Formula	Symmetry	System	Theory	Remark	Result
PbSe4Zn3	Pm-3m, No. 221	-	hybrid DFT (HSE06)	doubtful: the cell and its end members may not have kept one structure	PbSe–ZnSe mixing energy (Fm-3m endmembers as reference) 138.2 meV per atom
GaSi23	Pm-3n, No. 223	(111) slab	DFT (r2SCAN)	on the Si side of (111), nearest to Si	r2SCAN activation energy for H2 dissociation from the gas phase 0.07 eV; r2SCAN transition-state energy for H2 dissociation 0.07 eV
GaMg2Pd	P2_1/m, No. 11	-	DFT (r2SCAN)	-	Ga quadrupolar coupling constant C_Q (absolute value) 26.5 MHz; highest nuclear quadrupole resonance frequency of gallium 14.9 MHz
Br4CaLi2	C2/m, No. 12	-	hybrid DFT (HSE06)	-	computed VBM–CBM gap 5.76 eV
yttrium scandate	P6_3cm, No. 185	chlorine replacing oxygen (Cl(O)), site 6c at 0.36 0 0.44	hybrid DFT (HSE06)	further charges may be stable	ε(+1/0) − E_v 4.45 eV; E_c − ε(+1/0) 0.42 eV
Au3Li	Pm-3m, No. 221	-	DFT (r2SCAN)	-	400–700 nm absorption cross section per volume of a sphere in water in the small-particle limit 28 μm²/μm³; 700–1350 nm absorption cross section per volume of a sphere in water in the small-particle limit 1.4 μm²/μm³
BiLa5Te4	I4/mmm, No. 139	-	r2SCAN+rVV10	-	worst-axis resistivity scaling figure of merit ρ_0 × λ 22.4 ×10⁻¹⁶ Ω m²
NbO7Sr2Ta	Cm, No. 8	-4.5% biaxial strain in the (001) plane	HSE06+BSE	-	binding energy of the first direct exciton 1.673 eV; energy of the first bright exciton 4.401 eV; n(589 nm) with excitonic effects 1.927